Simulation summary

DFT (r2SCAN) predicts that TlIrTeO₆ (Imma, #74) (remark: With all its spins parallel, the crystal lies 49 meV per spin above this order in r2SCAN, which is far more than in the model. So its spins don't follow the model, and none of these values can be relied on) has a site-averaged Ir spin moment (incl. induced contributions) of 1.61 Bohr magnetons.

r²SCAN+rVV10 with HSE06 band edges gives Pmc21 InGaN2(010) [wurtzite (10-10)] on P3121 GeO2(10-10) a VBM of InGaN₂ relative to GeO₂ of 2.28 eV and a CBM of InGaN₂ relative to GeO₂ of -1.55 eV.

r²SCAN+rVV10 predicts that a Pm-3m LaSn₃(110)/Fddd TiGe₂(111) stack has a W_sep of 1.51 J m-2, a shortest interfacial contact distance of 2.68 Å and a contact potential difference (CPD) of -1.08 eV.

hybrid DFT (HSE06) gives F on O's site in BaWO4 (P21/c) (site 4e at 0.14 0.75 0.71) a (0/+) defect level above the top of the valence band of 3.72 eV and a (0/+) defect level below the bottom of the conduction band of 1.42 eV.

r²SCAN+rVV10 predicts that a-(ZnO)₀.₆₅(GeO₂)₀.₂₅(WO₃)₀.₁ (remark: a learned potential made the glass) has a high-frequency relative permittivity (ε∞) of 3.67 and an ε(0) of 11.8.

DFT (r2SCAN) predicts that CaFe₂As₂ (Ca122) (I4/mmm, #139) has a Fe 3d orbital occupancy per atom of 6.7, an occupied Fe 3d band centre relative to EF of -3.00 eV, an As 4s orbital occupancy per atom of 1.7, an occupied As 4s band centre relative to EF of -11.71 eV, an As 4p orbital occupancy per atom of 4.3 and an occupied As 4p band centre relative to EF of -3.74 eV.

DFT (r2SCAN) predicts that La₃Zn₄In₂ (C2/m, #12) has a V/N of 25 Å3/atom.

r²SCAN+rVV10 gives Ba3U2SnS9 (P-3m1) an E_hull of 91 meV atom⁻¹, a cohesive energy Ec of 5.12 eV per atom, a crystallographic density Dx of 5.20 g/cc and a formation energy with SOC of -1.801 eV per atom.

r²SCAN-L gives Ta4AlSi (I422) a V/N of 17 Å3/atom.

r²SCAN+rVV10 predicts that a Fm-3m LaS(100)/Fd-3m YPt₂(100) stack has a W_sep of 1.84 J m-2, a shortest interfacial contact distance of 2.42 Å and a contact potential difference (CPD) of -2.44 eV.

r²SCAN+rVV10 gives a-Si₆₅H₂₂N₇C₆ (ρ = 2.010 g/cm³) (remark: a learned potential made the glass; the alloy has partly unmixed) a harmonic specific heat at 100 K of 0.320 J/g·K, a harmonic specific heat at 150 K of 0.497 J/g·K, a harmonic specific heat at 200 K of 0.635 J/g·K, a harmonic specific heat at 250 K of 0.737 J/g·K, a harmonic specific heat at 300 K of 0.814 J/g·K and a harmonic specific heat at 400 K of 0.918 J/g·K.

DFT (r2SCAN) gives Ca₄AuAl (P2₁/m, #11) an Au 5d orbital occupancy per atom of 9.9, an occupied Au 5d band centre relative to EF of -4.80 eV, an Al 3p orbital occupancy per atom of 3.5 and an occupied Al 3p band centre relative to EF of -1.01 eV.

DFT (r2SCAN) gives a-Sr₀.₅₂Si₀.₃₆Ta₀.₁₂O₁.₂₂N₀.₂₁ (remark: a learned potential made the glass) a calculated bandgap energy with band tails included of 3.398 eV.

r²SCAN+rVV10 gives Cs₃HoY₂S₆ (C2/m, #12) (remark: 4f levels left out) an E_hull of 3 meV atom⁻¹ and a crystallographic density Dx of 4.53 g/cc.

hybrid DFT (HSE06) predicts that Ba₂MnRuO₆ (I4/mmm, #139) has a size of the largest magnetic moment inside any manganese atomic sphere of 3.29 Bohr magnetons, a size of the largest magnetic moment inside any ruthenium atomic sphere of 1.59 Bohr magnetons and a size of the largest magnetic moment inside any oxygen atomic sphere of 0.20 Bohr magnetons.

DFT (r2SCAN) predicts that CoSi/InGaP₂(001) has an interfacial energy of 1.71 J m-2.